Calculated properties

orthorhombic Hf2TiN3 [Immm] by r²SCAN → distance to the convex hull 36 meV per atom, cohesive energy 7.19 eV atom⁻¹, DOS(EF) 0.28 per eV per atom, unrenormalised electronic heat capacity coefficient 3.90 mJ/(mol K²), calculated density 11.2 g/cm³, formation energy E_f calculated with spin–orbit coupling (SOC) -1.887 eV atom⁻¹
monoclinic Sr2Pd3Ge2 [C2/m] by r²SCAN → distance to the convex hull 52 meV per atom, cohesive energy 4.09 eV atom⁻¹, DOS(EF) 0.22 per eV per atom, unrenormalised electronic heat capacity coefficient 3.57 mJ/(mol K²), calculated density 6.93 g/cm³
tetragonal ordered Mg0.75Zn0.25Pt [I4/mmm] by r²SCAN → distance to the convex hull 0.0 meV per atom, cohesive energy 4.51 eV atom⁻¹, DOS(EF) 0.21 per eV per atom, unrenormalised electronic heat capacity coefficient 0.98 mJ/(mol K²), calculated density 12.65 g/cm³, formation energy E_f calculated with spin–orbit coupling (SOC) -0.812 eV atom⁻¹
orthorhombic Sr2Pd3P3 [Immm] by r²SCAN → distance to the convex hull 0.0 meV per atom, cohesive energy 4.26 eV atom⁻¹, DOS(EF) 0.26 per eV per atom, unrenormalised electronic heat capacity coefficient 4.88 mJ/(mol K²), calculated density 6.37 g/cm³
monoclinic Sc6ZnAl3 [P2_1/m] by r²SCAN → distance to the convex hull 37 meV per atom, cohesive energy 4.01 eV atom⁻¹, DOS(EF) 0.76 per eV per atom, unrenormalised electronic heat capacity coefficient 17.8 mJ/(mol K²), calculated density 3.41 g/cm³
tetragonal FeRu2Rh9 [P4/mmm] by r²SCAN → distance to the convex hull 33 meV per atom, cohesive energy 5.53 eV atom⁻¹, DOS(EF) 0.98 per eV per atom, unrenormalised electronic heat capacity coefficient 27.7 mJ/(mol K²), calculated density 12.05 g/cm³
tetragonal Ni2Pt9Ag [P4/mmm] by r²SCAN → distance to the convex hull 33 meV per atom, cohesive energy 5.33 eV atom⁻¹, DOS(EF) 1.15 per eV per atom, unrenormalised electronic heat capacity coefficient 32.6 mJ/(mol K²), calculated density 18.61 g/cm³, formation energy E_f calculated with spin–orbit coupling (SOC) -0.040 eV atom⁻¹
rhombohedral CsUSeS [R3m] by r2SCAN+rVV10 → distance to the convex hull 21 meV per atom, cohesive energy 4.81 eV atom⁻¹, DOS(EF) 0.11 per eV per atom, unrenormalised electronic heat capacity coefficient 1.08 mJ/(mol K²), calculated density 6.30 g/cm³, formation energy E_f calculated with spin–orbit coupling (SOC) -1.648 eV atom⁻¹
L12 Pd3Au [Pm-3m] by r²SCAN → distance to the convex hull 0.0 meV per atom, cohesive energy 3.99 eV atom⁻¹, DOS(EF) 1.03 per eV per atom, unrenormalised electronic heat capacity coefficient 9.76 mJ/(mol K²), calculated density 13.76 g/cm³, formation energy E_f calculated with spin–orbit coupling (SOC) -0.064 eV atom⁻¹
monoclinic Sc3PdSn3 [C2/m] by r²SCAN → distance to the convex hull 48 meV per atom, cohesive energy 4.44 eV atom⁻¹, DOS(EF) 0.46 per eV per atom, unrenormalised electronic heat capacity coefficient 7.56 mJ/(mol K²), calculated density 6.37 g/cm³, formation energy E_f calculated with spin–orbit coupling (SOC) -0.726 eV atom⁻¹
trigonal Rb3LiHg2F9 [P-3m1] by r²SCAN → distance to the convex hull 0.0 meV per atom, cohesive energy 3.16 eV atom⁻¹, DOS(EF) 0.16 per eV per atom, unrenormalised electronic heat capacity coefficient 5.5 mJ/(mol K²), calculated density 5.73 g/cm³, formation energy E_f calculated with spin–orbit coupling (SOC) -2.314 eV atom⁻¹
rhombohedral Mn3CrTe8 [R-3m] by r2SCAN+rVV10 → distance to the convex hull 9 meV per atom, cohesive energy 3.25 eV atom⁻¹, DOS(EF) 0.34 per eV per atom, unrenormalised electronic heat capacity coefficient 9.6 mJ/(mol K²), calculated density 6.34 g/cm³, formation energy E_f calculated with spin–orbit coupling (SOC) -0.403 eV atom⁻¹
orthorhombic Ti3Mo3B4 [Amm2] by r²SCAN → distance to the convex hull 17 meV per atom, cohesive energy 6.28 eV atom⁻¹, DOS(EF) 0.35 per eV per atom, unrenormalised electronic heat capacity coefficient 8.1 mJ/(mol K²), calculated density 6.98 g/cm³
monoclinic CrCmOTe2 [C2/m] by r²SCAN → distance to the convex hull 78 meV per atom, cohesive energy 4.61 eV atom⁻¹, DOS(EF) 0.16 per eV per atom, unrenormalised electronic heat capacity coefficient 0.45 ×10⁻⁴ k_B/K per atom, calculated density 8.70 g/cm³, total magnetic moment 0.00 μB per formula unit
Ti4CoZn3 [P4/mmm] by r²SCAN → distance to the convex hull 29 meV per atom, cohesive energy 3.76 eV atom⁻¹, DOS(EF) 0.45 per eV per atom, unrenormalised electronic heat capacity coefficient 8.56 mJ/(mol K²), calculated density 6.21 g/cm³
Mo2PdPt3 [Pmm2] by r²SCAN → distance to the convex hull 0.0 meV per atom, cohesive energy 5.72 eV atom⁻¹, DOS(EF) 0.62 per eV per atom, unrenormalised electronic heat capacity coefficient 8.76 mJ/(mol K²), calculated density 16.27 g/cm³, formation energy E_f calculated with spin–orbit coupling (SOC) -0.312 eV atom⁻¹
orthorhombic MgHf6Zr [Amm2] by r²SCAN → distance to the convex hull 56 meV per atom, cohesive energy 5.65 eV atom⁻¹, DOS(EF) 0.61 per eV per atom, unrenormalised electronic heat capacity coefficient 11.44 mJ/(mol K²), calculated density 11.03 g/cm³, formation energy E_f calculated with spin–orbit coupling (SOC) 0.048 eV atom⁻¹
orthorhombic AcPt2Pb [Pmma] by r²SCAN → distance to the convex hull 0.0 meV per atom, cohesive energy 5.32 eV atom⁻¹, DOS(EF) 0.35 per eV per atom, unrenormalised electronic heat capacity coefficient 3.28 mJ/(mol K²), calculated density 13.89 g/cm³, formation energy E_f calculated with spin–orbit coupling (SOC) -0.855 eV atom⁻¹
orthorhombic RbV4Cl11 [Pmma] by r2SCAN+U+rVV10 → distance to the convex hull 0.0 meV per atom, DOS(EF) 0.17 per eV per atom, unrenormalised electronic heat capacity coefficient 6.4 mJ/(mol K²), calculated density 3.01 g/cm³
monoclinic Mg7Zn2Al2 [C2/m] by r²SCAN → distance to the convex hull 53 meV per atom, cohesive energy 2.01 eV atom⁻¹, DOS(EF) 0.34 per eV per atom, unrenormalised electronic heat capacity coefficient 8.8 mJ/(mol K²), calculated density 2.73 g/cm³
hexagonal Ti4GaSbN2 [P-6m2] by r²SCAN → distance to the convex hull 118 meV per atom, cohesive energy 5.39 eV atom⁻¹, DOS(EF) 0.79 per eV per atom, unrenormalised electronic heat capacity coefficient 14.88 mJ/(mol K²), calculated density 6.20 g/cm³, formation energy E_f calculated with spin–orbit coupling (SOC) -1.181 eV atom⁻¹
rhombohedral PbNi2ScO6 [R3] by r2SCAN+U → distance to the convex hull 56 meV per atom, DOS(EF) 0.18 per eV per atom, unrenormalised electronic heat capacity coefficient 4.3 mJ/(mol K²), calculated density 7.01 g/cm³, formation energy E_f calculated with spin–orbit coupling (SOC) -1.731 eV atom⁻¹
Sc2MgAg [P4mm] by r²SCAN → distance to the convex hull 23 meV per atom, cohesive energy 3.29 eV atom⁻¹, DOS(EF) 0.31 per eV per atom, unrenormalised electronic heat capacity coefficient 2.92 mJ/(mol K²), calculated density 4.30 g/cm³
BaAg2AsTe4 [I222] by r2SCAN+rVV10 → distance to the convex hull 97 meV per atom, cohesive energy 3.19 eV atom⁻¹, DOS(EF) 0.42 per eV per atom, unrenormalised electronic heat capacity coefficient 7.92 mJ/(mol K²), calculated density 6.08 g/cm³, formation energy E_f calculated with spin–orbit coupling (SOC) -0.479 eV atom⁻¹
tetragonal Ti3Ni4Al [P4/mmm] by r²SCAN → distance to the convex hull 70 meV per atom, cohesive energy 4.98 eV atom⁻¹, DOS(EF) 1.01 per eV per atom, unrenormalised electronic heat capacity coefficient 18.96 mJ/(mol K²), calculated density 6.48 g/cm³
hexagonal ErCuAl [P-62m] by r²SCAN → distance to the convex hull 0.0 meV per atom, DOS(EF) 0.58 per eV per atom, unrenormalised electronic heat capacity coefficient 4.08 mJ/(mol K²), calculated density 7.76 g/cm³
Zr3Ru2Au [P4/mmm] by r²SCAN → distance to the convex hull 51 meV per atom, cohesive energy 6.14 eV atom⁻¹, DOS(EF) 0.60 per eV per atom, unrenormalised electronic heat capacity coefficient 8.46 mJ/(mol K²), calculated density 10.22 g/cm³, formation energy E_f calculated with spin–orbit coupling (SOC) -0.640 eV atom⁻¹
tetragonal Zn2Ga2Sn [I4/mmm] by r²SCAN → distance to the convex hull 113 meV per atom, cohesive energy 2.26 eV atom⁻¹, DOS(EF) 0.31 per eV per atom, unrenormalised electronic heat capacity coefficient 3.65 mJ/(mol K²), calculated density 6.84 g/cm³, formation energy E_f calculated with spin–orbit coupling (SOC) 0.115 eV atom⁻¹
monoclinic La4IrAsTe2 [P2/m] by r2SCAN+rVV10 → distance to the convex hull 34 meV per atom, cohesive energy 5.65 eV atom⁻¹, DOS(EF) 0.57 per eV per atom, unrenormalised electronic heat capacity coefficient 10.80 mJ/(mol K²), calculated density 7.17 g/cm³, formation energy E_f calculated with spin–orbit coupling (SOC) -1.566 eV atom⁻¹
Mg2Cu [I4/mcm] by r²SCAN → distance to the convex hull 8 meV per atom, cohesive energy 2.53 eV atom⁻¹, DOS(EF) 0.33 per eV per atom, unrenormalised electronic heat capacity coefficient 2.34 mJ/(mol K²), calculated density 3.49 g/cm³
cubic Yb2CrH6 [Fm-3m] by r²SCAN → distance to the convex hull 20 meV per atom, cohesive energy 2.90 eV atom⁻¹, DOS(EF) 0.26 per eV per atom, unrenormalised electronic heat capacity coefficient 5.58 mJ/(mol K²), calculated density 7.72 g/cm³, formation energy E_f calculated with spin–orbit coupling (SOC) -0.508 eV atom⁻¹
tetragonal CaYMgAl [P4mm] by r²SCAN → distance to the convex hull 74 meV per atom, cohesive energy 3.09 eV atom⁻¹, DOS(EF) 0.66 per eV per atom, unrenormalised electronic heat capacity coefficient 6.24 mJ/(mol K²), calculated density 2.80 g/cm³